ordered Hf0.5Zr0.5S2 (space group No. 15)
functional: r2SCAN+rVV10
length of lattice vector a: 11.74 Å
lattice constant b: 7.305 Å
unit cell dimension c: 6.325 Å
density: 4.872 g/cm3
mean NN distance: 2.546 Å
β (conventional cell): 90.01 degrees

wolframite-type scandium orthotantalate
functional: r2SCAN meta-GGA
length of lattice vector a: 4.807 Å
lattice constant b: 5.690 Å
unit cell dimension c: 5.111 Å
density: 6.891 g/cm3
mean NN distance: 1.952 Å
β (conventional cell): 91.42 degrees